First-principles data

We ran r²SCAN+U on LiMnBO3 (Cc) and found that its conventional cell volume is 247.9 Å³, its number of atoms in the cell is 24 and its volume per atom is 10.33 Å³.

We ran r²SCAN+rVV10 on Ga2PoSe2 (I41md) and found that its conventional cell volume (20 atoms) is 574.2 Å³ and its volume per atom is 28.71 Å³.

We ran r2SCAN meta-GGA on the platinum germanide PtGe2 (Pa-3) and found that its conventional cell volume is 223.3 Å³ and its number of formula units Z is 4.

When ThNbC2 (R-3m) is calculated with r2SCAN meta-GGA, the conventional cell volume (hexagonal axes, 12 atoms) is 174.6 Å³ and the volume per atom is 14.55 Å³.

When the indium gallium phosphide InGa2P3 (C222) is calculated with PET-OMat-S+D3(BJ) (machine-learned potential), the conventional cell volume (Z = 4) is 524.9 Å³.

When L12 MnZn3 (Pm-3m) is calculated with r²SCAN+rVV10 (remark: not the ground state), the conventional cell volume is 54.45 Å³ and the number of formula units Z is 1.

When the barium selenide BaSe2 (C2/c) is calculated with DFT (PBEsol), the conventional cell volume is 382.8 Å³ and the number of formula units Z is 4.

When Lu2Si2O7 (C2/m) is calculated with PBEsol+D3(BJ), the conventional cell volume (Z = 2) is 272.4 Å³.

We ran rVV10 on Fe2B2O5 (P-1) and found that its conventional cell volume (Z = 2) is 178.7 Å³ and its volume per atom is 9.930 Å³.

When the barium oxide BaO (R3m) is calculated with r2SCAN meta-GGA, the conventional cell volume (hexagonal axes) is 797.8 Å³ and the number of atoms in the cell is 36.

We ran r²SCAN+rVV10 on the scandium aluminum oxide Sc3AlO (Cmcm) and found that its conventional cell volume (Z = 4) is 339.8 Å³.

We ran PBE+D4 on the calcium magnesium arsenide CaMg2As2 (P-3m1) and found that its conventional cell volume (5 atoms) is 116.8 Å³.

When hcp Ru is calculated with DFT (PBE), the conventional cell volume is 27.51 Å³ and the number of atoms in the cell is 2.

We ran rev-vdW-DF2 on CaSbS3 (R-3) and found that its conventional cell volume (hexagonal axes) is 789.4 Å³ and its number of formula units Z is 6.

We ran PET-OMAD-S (machine-learned potential) on YGaN2 (I-42d) and found that its conventional cell volume (16 atoms) is 209.4 Å³ and its volume per atom is 13.09 Å³.

When Ruddlesden–Popper Sr4V3O10 is calculated with r2SCAN meta-GGA, the conventional cell volume is 410.0 Å³ and the number of atoms in the cell is 34.

We ran SevenNet-l3i5 (machine-learned potential) on Zn2SnGeO6 (R3) and found that its conventional cell volume (hexagonal axes) is 325.6 Å³, its number of formula units Z is 3 and its volume per atom is 10.85 Å³.

We ran PET-OMat-S (machine-learned potential) on the gadolinium carbide GdC2 (C2/m) and found that its conventional cell volume is 165.4 Å³ and its number of atoms in the cell is 12.

When the titanium telluride TiTe2 (Cm) is calculated with HSE06+D3(BJ), the conventional cell volume (6 atoms) is 151.5 Å³.

We ran HSEsol on intermetallic Bi4PdRh (P2/m) and found that its conventional cell volume is 141.1 Å³ and its number of formula units Z is 1.

We ran Stillinger-Weber (force field) on Hg2STe (R3m) and found that its conventional cell volume (hexagonal axes) is 348.2 Å³ and its number of formula units Z is 3.

When Sr3TaP4 (Pnma) is calculated with r²SCAN+rVV10, the conventional cell volume is 822.7 Å³ and the number of atoms in the cell is 32.

When the gadolinium iron oxide Gd3FeO6 (Cmc21) is calculated with r2SCAN meta-GGA, the conventional cell volume is 554.4 Å³ and the number of atoms in the cell is 40.

We ran r2SCAN meta-GGA on the strontium lithium silver phosphide Sr2LiAgP2 (Pmm2) and found that its conventional cell volume is 277.0 Å³ and its number of formula units Z is 2.

We ran PET-OMat-S (machine-learned potential) on the vanadium chromium carbide V2Cr2C3 (C2/m) and found that its conventional cell volume is 138.3 Å³ and its number of formula units Z is 2.

When the calcium iron chloride CaFe2Cl6 (C2/m) is calculated with r²SCAN+U+rVV10, the conventional cell volume is 425.0 Å³ and the number of atoms in the cell is 18.

When intermetallic FeCoPdNi (Pmmm) is calculated with DFT (PBEsol), the conventional cell volume (Z = 1) is 47.07 Å³.

We ran TM on the yttrium cobalt nickel boride YCoNiB2 (I-4m2) and found that its conventional cell volume (10 atoms) is 113.8 Å³.

When the potassium silver cadmium bromide K3Ag3CdBr8 (R-3m) is calculated with r²SCAN+rVV10, the conventional cell volume (hexagonal axes, 45 atoms) is 1345 Å³ and the volume per atom is 29.88 Å³.

We ran r2SCAN meta-GGA on intermetallic CoIr14Ga16 (Fm-3m) and found that its conventional cell volume is 1731 Å³, its number of atoms in the cell is 124 and its volume per atom is 13.96 Å³.

When the cobalt tin sulfide Co3Sn2S2 (R-3m) is calculated with B3LYP, the conventional cell volume (hexagonal axes, Z = 3) is 369.4 Å³.

When the molybdenum silicide MoSi (P4/nmm) is calculated with r2SCAN meta-GGA, the conventional cell volume is 55.68 Å³ and the number of formula units Z is 2.